Computed values

PET-OMat-S (machine-learned potential) predicts that MoFeCuIn (space group P4mm, tetragonal) has a cell volume V (Z = 1) of 60.10 Å³. BEEF-vdW predicts that Sc4CSe3 (space group I4/mmm, tetragonal) has a cell volume V (Z = 2) of 307.2 Å³. DFT-r2SCAN predicts that Ag3BiO6 (space group Cmmm) has a cell volume V of 270.1 Å³ and a number of atoms in the cell of 20. DFT-r2SCAN predicts that GaAl2BN4 (space group R3m, rhombohedral) has a cell volume V (hexagonal axes, 24 atoms) of 229.7 Å³. DFT-HSE06 gives La3Bi2ThHO3 (space group Pmm2, orthorhombic) a cell volume V of 217.3 Å³, a number of formula units Z of 1 and a volume per atom of 21.73 Å³. DFT-PBEsol gives NbAlCoNi (space group Pmmm, orthorhombic) a cell volume V of 51.40 Å³, a number of formula units Z of 1 and a volume per atom of 12.85 Å³. DFT-r2SCAN gives CsNaMgI4 (space group I-4, tetragonal) a cell volume V (Z = 2) of 667.4 Å³. DFT-r2SCAN predicts that rutile GeO2 has a cell volume V (Z = 2) of 55.86 Å³. r²SCAN+U gives Ag3UBr2F6 (space group C2/m, monoclinic) a cell volume V (Z = 2) of 490.3 Å³. DFT-PBEsol predicts that Ta6C (space group P-31m, trigonal) has a cell volume V (Z = 1) of 114.5 Å³. MACE-MPA-0 (machine-learned potential) gives BaMg2Au (space group Cmcm) a cell volume V (16 atoms) of 464.8 Å³. DFT-r2SCAN predicts that BaLaAlTiO6 (space group P4mm, tetragonal) has a cell volume V of 118.6 Å³ and a number of formula units Z of 1. BLYP predicts that KI (space group Fm-3m) has a cell volume V (Z = 4) of 394.1 Å³. rev-vdW-DF2 predicts that Ge2Bi3SbSe8 (space group Pm, monoclinic) has a cell volume V of 378.0 Å³ and a number of formula units Z of 1. r²SCAN+D3(BJ) predicts that AlBiSe (space group P21/m) has a cell volume V of 179.2 Å³ and a number of formula units Z of 2. DFT-PBEsol gives Rb2MgIBr3 (space group C2/m, monoclinic) a cell volume V (Z = 2) of 513.0 Å³.